DFT results

Within DFT (r2SCAN), ScGaSe2O6F2 in Pm (on the lattice of LuScSe2O6F2) (remark: without LO-TO splitting) is found to have an ω_max(Γ) of 833 cm^-1.
TiGeSi2O8 in Immm (+1.6% biaxial strain in the (001) plane, other dimensions held) was studied in r2SCAN+D3(BJ) (remark: without LO-TO splitting), where its ω_max(Γ) equals 893 cm^-1.